First-principles data

Crystal, Symmetry, System, Method, Remark, Result
Se0.5As0.35Ge0.15 glass, -, -, r2SCAN+rVV10, a learned potential made the glass, vibrational entropy at 300 K 4.79 k_B per atom; zero-point energy 28.0 meV atom⁻¹
InMgZr, #194, -, DFT-r2SCAN, -, formation energy relative to the convex hull 35 meV atom⁻¹; atomization energy per atom 3.55 eV atom⁻¹; density of states at the Fermi energy 0.39 per eV per atom; γ_band 2.73 mJ/(mol K²); crystallographic density Dx 5.90 g/cm^3
CoCrGeO6, #102, -, r2SCAN+U, -, formation energy relative to the convex hull 98 meV atom⁻¹; density of states at the Fermi energy 0.09 per eV per atom; γ_band 1.89 mJ/(mol K²); crystallographic density Dx 5.66 g/cm^3
As5Ca8Sb, #82, -, r2SCAN+rVV10, -, formation energy relative to the convex hull 50 meV atom⁻¹; atomization energy per atom 3.86 eV atom⁻¹; density of states at the Fermi energy 0.68 per eV per atom; γ_band 22.3 mJ/(mol K²); crystallographic density Dx 3.75 g/cm^3; SOC-corrected formation energy -1.308 eV atom⁻¹
γ-iron disilicide (FeSi2), -, "biaxially strained by +1.5% in the (111) plane, cell otherwise fixed", PBEsol+DMFT, -, γ 9.741 mJ/(mol K²)
Y3Rh8Zn, R3m, -, DFT-r2SCAN, -, formation energy relative to the convex hull 62 meV atom⁻¹; atomization energy per atom 5.38 eV atom⁻¹; density of states at the Fermi energy 0.66 per eV per atom; γ_band 18.8 mJ/(mol K²); crystallographic density Dx 9.39 g/cm^3
SbSc8, #139, -, DFT-r2SCAN, -, formation energy relative to the convex hull 96 meV atom⁻¹; atomization energy per atom 4.07 eV atom⁻¹; density of states at the Fermi energy 1.13 per eV per atom; γ_band 23.94 mJ/(mol K²); crystallographic density Dx 3.70 g/cm^3; SOC-corrected formation energy -0.203 eV atom⁻¹
amorphous Ni51Ta49, -, -, DFT-r2SCAN, a learned potential made the glass, vibrational entropy at 300 K 4.22 k_B per atom; zero-point energy 29.8 meV atom⁻¹
CuIrRhW, #119, -, PBEsol+DMFT, -, γ 4.000 mJ/(mol K²)
InPd, #221, -, DFT-PBEsol, -, αV/3 (300 K) 17.20 10⁻⁶/K; Grüneisen constant γ at 300 K 2.992; Cp(300 K) 51.42 J/(mol K); entropy (298.15 K) 88.02 J/(mol K)
NiP3Sn2, #8, -, PBEsol+DMFT, -, γ 5.046 mJ/(mol K²)
2H-CuO2Y, #194, -, DFT-PBEsol, -, softest optical mode frequency at q = 0 (negative if unstable) 36.04 cm-1; αV/3 (300 K) 1.160 10⁻⁶/K; CTE perpendicular to c at 300 K 2.130 10⁻⁶/K; CTE ∥ c at 300 K -0.780 10⁻⁶/K; Grüneisen constant γ at 300 K 0.192; Cp(300 K) 81.28 J/(mol K)